DFT results

Within CAM-B3LYP, a neutral O-site vacancy (next to 1 Ge) in AlGeLaO5 in No. 15 (48-atom simulation cell) is found to have a theoretical widest band gap in the vicinity of the Fermi level of 7.825 eV and a theoretical occupied-unoccupied gap of 7.825 eV.
Mo4Ni3 in No. 191 was studied in EAM (force field), where its bulk modulus equals 168 GPa.
Ge4NiPd5 in No. 6 was studied in HSE12s, where its theoretical bandgap equals 0.00 eV.
Within r2SCAN+U+rVV10, Br8Cs3Tl3V in No. 166 is found to have an energy above the ground-state hull of 89 meV per atom, a density ρ of 4.55 g/cc and a SOC-corrected formation energy of -1.345 eV per atom.